{"compound": "monoclinic GaCrV4", "space_group": "C2/m", "method": "r2SCAN", "Ga quadrupolar coupling constant CQ (absolute value) [MHz]": 4.20, "highest NQR transition frequency for Ga [MHz]": 2.17}
{"compound": "tetragonal ordered Cd0.5Zn0.5Te", "space_group": "P-4m2", "method": "r2SCAN+rVV10", "formation energy relative to the convex hull [meV per atom]": 12, "atomisation energy per atom [eV per atom]": 2.52, "mass density [g/cm^3]": 5.76, "DFT+SOC formation energy [eV per atom]": -0.505}
{"compound": "rhombohedral ZnIrZr6", "space_group": "R-3", "method": "r2SCAN", "Vzz at the Zr nucleus [×10²¹ V/m²]": 12.6, "Zr-site field-gradient asymmetry parameter": 0.66, "Zr quadrupolar coupling constant CQ (absolute value) [MHz]": 53.4, "highest NQR transition frequency for Zr [MHz]": 15.0, "Vzz at the Zn nucleus [×10²¹ V/m²]": 0.17, "Zn-site field-gradient asymmetry parameter": 0.00}
{"compound": "NiSiP2", "space_group": "P3m1", "method": "LDA", "DOS near EF (about ±0.4 eV) [states/eV per atom]": 0.375}
{"compound": "rhombohedral ordered Al0.5Ga0.5F3", "space_group": "R-3", "method": "PBEsol", "wavenumber of the lowest-lying optical phonon at the Brillouin zone centre (negative if imaginary) [1/cm]": 119.6, "⟨ε∞⟩": 2.163, "direction-averaged n(0)": 1.471, "birefringence (ne − no)": 0.004}
{"compound": "monoclinic strontium cobalt tungstate", "system": "at 300 K", "method": "r2SCAN+U", "κL [W m-1 K-1]": 3.4, "kL (no isotope scattering) [W m-1 K-1]": 3.4, "lattice thermal conductivity including grain-boundary scattering (100 nm grains) [W m-1 K-1]": 2.6, "lattice thermal diffusivity [mm²/s]": 1.3, "ρc_v [MJ/(m³ K)]": 2.66, "anharmonic linewidth/frequency (heat-capacity-weighted, %)": 2.7}
{"compound": "hexagonal ZnCuSc", "space_group": "P-62m", "method": "r2SCAN", "wavelength of the dip in reflectivity [nm]": 660, "reflectivity at the dip [%]": 50}
{"compound": "monoclinic yttrium pentaphosphide", "space_group": "P2_1/m", "method": "r2SCAN", "formation energy relative to the convex hull [meV per atom]": 0.0, "atomisation energy per atom [eV per atom]": 4.16, "mass density [g/cm^3]": 3.30}
{"compound": "monoclinic C4H14Br2N2", "space_group": "P2_1/c", "method": "r2SCAN+rVV10", "C 2p PDOS per atom integrated over occupied states": 3.0, "VBM-referenced center of mass of the occupied C 2p partial DOS [eV]": -4.67, "H 1s PDOS per atom integrated over occupied states": 0.6, "VBM-referenced center of mass of the occupied H 1s partial DOS [eV]": -5.61, "N 2p PDOS per atom integrated over occupied states": 3.9, "VBM-referenced center of mass of the occupied N 2p partial DOS [eV]": -7.53}
{"compound": "tetragonal LaSr", "space_group": "P4/nmm", "method": "r2SCAN", "number of interstitial electrons per formula unit": 0.02}
{"compound": "RuSn2", "space_group": "I4/mcm", "system": "-2% biaxial strain in the (110) plane", "method": "HISS", "DOS near EF (about ±0.2 eV) [states/eV per atom]": 0.422, "strain energy per atom [meV per atom]": 14.69, "mean in-plane stress σ∥ (positive = tensile) [GPa]": -6.325}
{"compound": "rhombohedral Bi2ZrBa", "space_group": "R-3m", "method": "r2SCAN+rVV10", "calculated Eg [eV]": 0.00}
{"compound": "Cu2InGaSe4", "space_group": "I-42m", "system": "holes", "method": "r2SCAN + spin-orbit coupling", "remark": "The undoped crystal's own electrons and holes change the coefficient by 10 μV/K or more up to 10¹⁹ per cm³ at 300 K, up to 10¹⁹ at 600 K and up to 10²⁰ at 900 K, and the second set's often at heavier doping and lower temperature too. Those values, of which some even have their sign reversed, hang on the gap, and on giving electrons and holes the same relaxation time. r2SCAN usually makes a gap too narrow. HSE06 gives these bands a gap of 0.78 eV", "Seebeck coefficient at 300 K and a carrier concentration of 1e+18 cm⁻³ [μV K⁻¹]": 32, "Seebeck coefficient at 300 K and a carrier concentration of 1e+19 cm⁻³ [μV K⁻¹]": 311, "Seebeck coefficient at 300 K and a carrier concentration of 1e+20 cm⁻³ [μV K⁻¹]": 165, "Seebeck coefficient at 300 K and a carrier concentration of 1e+21 cm⁻³ [μV K⁻¹]": 65}
{"compound": "monoclinic C2N4O4Te3", "space_group": "C2/c", "system": "at 1.5 GPa", "method": "rVV10", "volume per atom [A^3/atom]": 16.0}
{"compound": "tetragonal Mo2ScO6", "space_group": "P4_2/mnm", "method": "r2SCAN", "ΔHf [eV per atom]": -2.55}
{"compound": "Ba5OS4", "space_group": "I4", "method": "r2SCAN", "no": 2.088, "nc": 2.094}
{"compound": "monoclinic niobium dioxide", "space_group": "C2", "system": "at 600 K", "method": "r2SCAN", "median mean free path of heat carriers [nm]": 10, "median group velocity vg of the heat carriers [km/s]": 3.0, "median relaxation time τ of the heat carriers [ps]": 3.2}
{"compound": "orthorhombic LaPS3", "space_group": "Pna2_1", "method": "r2SCAN", "mass density [g/cm^3]": 3.78, "E_compound − E_competing phases [meV per atom]": 105, "atomisation energy per atom [eV per atom]": 4.59}
{"compound": "monoclinic Hg2CsBr5", "space_group": "P2_1/m", "method": "r2SCAN+rVV10", "K0 [GPa]": 16}
{"compound": "tetragonal In2CuAgSe4", "space_group": "I-42m", "method": "r2SCAN+rVV10", "Ag 4d PDOS at EF (states/eV/Ag atom)": 0.002, "Cu 3d PDOS at EF (states/eV/Cu atom)": 0.008, "In 5s PDOS at EF (states/eV/In atom)": 0.00, "In 5p PDOS at EF (states/eV/In atom)": 0.00, "Se 4p PDOS at EF (states/eV/Se atom)": 0.003}
{"compound": "trigonal Ta5HfC3Ge3", "space_group": "P3m1", "method": "MACE-MPA-0 (machine-learned potential)", "wavenumber of the lowest-lying optical phonon at the Brillouin zone centre (negative if imaginary) [1/cm]": -36.10}
{"compound": "NbFe6Al5", "space_group": "Immm", "system": "(001) surface, ending in Fe2Al2 over NbFe2Al", "method": "r2SCAN", "direction-averaged surface stress (tensile positive) [N/m]": 0.9}
{"compound": "monoclinic RuNaRbO4", "space_group": "P2_1/m", "method": "r2SCAN", "formation energy relative to the convex hull [meV per atom]": 59, "atomisation energy per atom [eV per atom]": 4.20, "mass density [g/cm^3]": 3.55}
{"compound": "theta-alumina", "system": "Al vacancy", "method": "HSE06", "remark": "v_Al(+2) can rearrange into a lower defect; the host may rearrange around v_Al(+2); the host may rearrange around v_Al(+1)", "(2+/+) defect level above the top of the valence band [eV]": 0.08, "(2+/+) defect level below the bottom of the conduction band [eV]": 6.49}
{"compound": "triclinic AuCm3O6", "space_group": "P-1", "method": "r2SCAN shifted to the HSE06 gap", "index of refraction at 41° to the a-axis for a wavelength of 589 nm": 2.16, "refractive index (589 nm, 33° from c)": 2.42, "n(589 nm) at 19° from the b axis": 2.53}
{"compound": "orthorhombic CaSr2P4", "space_group": "Fdd2", "method": "r2SCAN+rVV10 and r2SCAN", "hole–LO-phonon Fröhlich coupling αh": 1.49, "binding energy E_pol of a hole polaron [meV]": 41, "hole polaron effective mass [m₀]": 1.8, "averaged LO-phonon energy ELO [meV]": 27}
{"compound": "rhombohedral Ga7Rb", "space_group": "R-3m", "method": "r2SCAN", "remark": "metallic, and in good metals electrons carry most of the heat", "B/G ratio": 2.03, "longitudinal speed of sound [km/s]": 3.78, "vt [km/s]": 2.06, "mean acoustic wave velocity [km/s]": 2.30, "characteristic Debye temperature Θ [K]": 242, "minimum lattice thermal conductivity [W m-1 K-1]": 0.55}
{"compound": "monoclinic NbTiBaKO6", "space_group": "Pm", "method": "r2SCAN, of the electrons alone, at long wavelengths", "optical anisotropy Δn": 0.130, "optical refractive index": 2.259}
{"compound": "Y2TiO5", "space_group": "Pnma", "method": "r2SCAN", "mass density [g/cm^3]": 5.74, "E_compound − E_competing phases [meV per atom]": 100, "atomisation energy per atom [eV per atom]": 7.03}
{"compound": "BaAl4O7", "space_group": "Pmn21", "system": "Mg on Al's site, site 4b at 0.25 0.18 0.47, in the growth that favours it most", "method": "r2SCAN with HSE06 band edges", "defect formation energy at the valence band maximum (q = +1) [eV]": 1.55, "defect formation energy at the valence band maximum (q = 0) [eV]": 2.50, "defect formation energy at the valence band maximum (q = -1) [eV]": 3.79}
{"compound": "rhombohedral CrFeO3", "space_group": "R-3", "method": "r2SCAN", "K0 [GPa]": 220}
{"compound": "orthorhombic GaScCaS4", "space_group": "Imma", "method": "r2SCAN", "cv at 298 K [J g⁻¹ K⁻¹]": 0.558}